1. Hf3N4 (hafnium nitride) in C2/m: r²SCAN elastic stiffness C46 14.4 GPa
2. Ca2LaZn4 intermetallic in Immm: r²SCAN elastic stiffness C44 25.5 GPa, elastic stiffness C55 18.7 GPa, elastic stiffness C66 24.0 GPa
3. Ba2Ca2Bi2O (barium calcium bismuth oxide) in I4/mmm: r2SCAN+rVV10 elastic stiffness C11 80.5 GPa, elastic stiffness C12 33.7 GPa, elastic stiffness C13 19.8 GPa, elastic stiffness C33 74.6 GPa, elastic stiffness C44 19.9 GPa, elastic stiffness C66 54.1 GPa
4. Ga2Al2GeO8 in C2/m: r²SCAN elastic stiffness C44 84.3 GPa, elastic stiffness C55 79.0 GPa, elastic stiffness C66 111 GPa, elastic stiffness C15 -17.5 GPa, elastic stiffness C25 -8.3 GPa, elastic stiffness C35 -15.7 GPa
5. La8RuZn2 intermetallic in C2/m: r²SCAN elastic stiffness C11 41.7 GPa, elastic stiffness C12 31.0 GPa, elastic stiffness C13 20.6 GPa, elastic stiffness C22 51.7 GPa, elastic stiffness C23 31.1 GPa, elastic stiffness C33 37.0 GPa
6. Nb3Ni3C (niobium nickel carbide) in Fd-3m: r²SCAN elastic stiffness C11 378 GPa, elastic stiffness C12 140 GPa, elastic stiffness C44 105 GPa
7. GaSnIrS2 (gallium tin iridium sulfide) in Cm: r²SCAN elastic stiffness C44 58.7 GPa, elastic stiffness C55 84.6 GPa, elastic stiffness C66 49.2 GPa, elastic stiffness C15 18.5 GPa, elastic stiffness C25 -29.3 GPa, elastic stiffness C35 21.3 GPa
8. TiFeRuIr intermetallic in F-43m: r²SCAN elastic stiffness C11 388 GPa, elastic stiffness C12 168 GPa, elastic stiffness C44 127 GPa
9. Ba3YIr2O9 (barium yttrium iridium oxide) in P-3m1: r²SCAN elastic stiffness C11 268 GPa, elastic stiffness C12 111 GPa, elastic stiffness C13 113 GPa, elastic stiffness C33 252 GPa, elastic stiffness C44 84.3 GPa, elastic stiffness C14 -8.3 GPa
10. PdCu6Ag in P4/mmm: r²SCAN elastic stiffness C11 197 GPa, elastic stiffness C12 132 GPa, elastic stiffness C13 136 GPa, elastic stiffness C33 195 GPa, elastic stiffness C44 85.1 GPa, elastic stiffness C66 81.4 GPa
11. K2MnF6 in Fm-3m: r2SCAN+U elastic stiffness C11 37.7 GPa, elastic stiffness C12 16.7 GPa, elastic stiffness C44 12.3 GPa
12. Ti2AuGa3 intermetallic in Imm2: r²SCAN elastic stiffness C11 240 GPa, elastic stiffness C12 74.0 GPa, elastic stiffness C13 116 GPa, elastic stiffness C22 195 GPa, elastic stiffness C23 75.5 GPa, elastic stiffness C33 241 GPa
13. C18H32N4O4 in P-1: r2SCAN+rVV10 elastic stiffness C24 -1.2 GPa, elastic stiffness C25 -2.6 GPa, elastic stiffness C26 3.3 GPa, elastic stiffness C34 2.4 GPa, elastic stiffness C35 -3.7 GPa, elastic stiffness C36 -0.5 GPa
14. Ca5LaN4 (calcium lanthanum nitride) in C2/m: r²SCAN elastic stiffness C44 27.1 GPa, elastic stiffness C55 25.2 GPa, elastic stiffness C66 43.0 GPa, elastic stiffness C15 -3.3 GPa, elastic stiffness C25 -2.5 GPa, elastic stiffness C35 -2.4 GPa
15. AgInGeSe4 in I-4: r2SCAN+rVV10 elastic stiffness C16 1.3 GPa
16. Sr2Co2P2N in C2/m: r²SCAN elastic stiffness C11 195 GPa, elastic stiffness C12 31.1 GPa, elastic stiffness C13 37.7 GPa, elastic stiffness C22 159 GPa, elastic stiffness C23 48.2 GPa, elastic stiffness C33 111 GPa
17. Al2TeS2 in I4_1md: r2SCAN+rVV10 elastic stiffness C11 71.9 GPa, elastic stiffness C12 10.9 GPa, elastic stiffness C13 17.8 GPa, elastic stiffness C33 60.4 GPa, elastic stiffness C44 26.0 GPa, elastic stiffness C66 17.5 GPa
18. CaRh2Cu4 intermetallic in I4/mmm: r²SCAN elastic stiffness C11 186 GPa, elastic stiffness C12 121 GPa, elastic stiffness C13 95.6 GPa, elastic stiffness C33 258 GPa, elastic stiffness C44 46.8 GPa, elastic stiffness C66 76.7 GPa
19. CuTi2Te4 (copper titanium telluride) in Fd-3m: r2SCAN+rVV10 elastic stiffness C11 96.6 GPa, elastic stiffness C12 50.2 GPa, elastic stiffness C44 25.9 GPa
20. CaMg6Al in Amm2: r²SCAN (remark: elastically unstable) elastic stiffness C11 69.0 GPa, elastic stiffness C12 15.4 GPa, elastic stiffness C13 25.9 GPa, elastic stiffness C22 74.1 GPa, elastic stiffness C23 31.4 GPa, elastic stiffness C33 51.2 GPa
21. CaGa2Te4 in I-4: r2SCAN+rVV10 elastic stiffness C16 0.6 GPa
22. Ca8SnBi5 in I-4: r2SCAN+rVV10 elastic stiffness C11 74.6 GPa, elastic stiffness C12 16.5 GPa, elastic stiffness C13 18.2 GPa, elastic stiffness C33 79.4 GPa, elastic stiffness C44 17.4 GPa, elastic stiffness C66 14.8 GPa
23. Tl2SiSe2S in C2/m: r2SCAN+rVV10 (remark: elastically unstable) elastic stiffness C44 5.5 GPa, elastic stiffness C55 16.0 GPa, elastic stiffness C66 -1.4 GPa, elastic stiffness C15 9.7 GPa, elastic stiffness C25 -0.9 GPa, elastic stiffness C35 -4.0 GPa
24. Sr2NiRhSn4 intermetallic in Amm2: r²SCAN elastic stiffness C11 104 GPa, elastic stiffness C12 67.5 GPa, elastic stiffness C13 32.1 GPa, elastic stiffness C22 117 GPa, elastic stiffness C23 38.9 GPa, elastic stiffness C33 72.5 GPa
25. Sr2FeWO6 (strontium iron tungsten oxide) in P2_1/c: r2SCAN+U elastic stiffness C46 -2.9 GPa
26. C8H32N4O16P4 in P-1: r2SCAN+rVV10 elastic stiffness C24 0.5 GPa, elastic stiffness C25 -5.4 GPa, elastic stiffness C26 5.2 GPa, elastic stiffness C34 -1.2 GPa, elastic stiffness C35 -8.5 GPa, elastic stiffness C36 2.5 GPa
27. Cs4Ag2SbP in Amm2: r2SCAN+rVV10 elastic stiffness C11 26.5 GPa, elastic stiffness C12 6.9 GPa, elastic stiffness C13 18.7 GPa, elastic stiffness C22 41.7 GPa, elastic stiffness C23 11.3 GPa, elastic stiffness C33 31.3 GPa
28. La2MnFe2 intermetallic in C2/m: r²SCAN elastic stiffness C11 62.6 GPa, elastic stiffness C12 30.3 GPa, elastic stiffness C13 40.0 GPa, elastic stiffness C22 104 GPa, elastic stiffness C23 34.6 GPa, elastic stiffness C33 82.8 GPa
29. La3Ni intermetallic in Pnma: r²SCAN elastic stiffness C44 8.5 GPa, elastic stiffness C55 12.8 GPa, elastic stiffness C66 12.4 GPa
30. Rb2Cu2ThTe4 (rubidium copper thorium telluride) in C2/m: r2SCAN+rVV10 elastic stiffness C11 67.6 GPa, elastic stiffness C12 10.4 GPa, elastic stiffness C13 21.4 GPa, elastic stiffness C22 65.1 GPa, elastic stiffness C23 21.6 GPa, elastic stiffness C33 47.2 GPa
31. C4H7CdIN2OS2 in P2_1/c: r2SCAN+rVV10 elastic stiffness C46 0.1 GPa
32. Ca3SiO4Cl2 in P2_1/c: r²SCAN elastic stiffness C11 82.7 GPa, elastic stiffness C12 16.6 GPa, elastic stiffness C13 37.0 GPa, elastic stiffness C22 68.2 GPa, elastic stiffness C23 18.6 GPa, elastic stiffness C33 129 GPa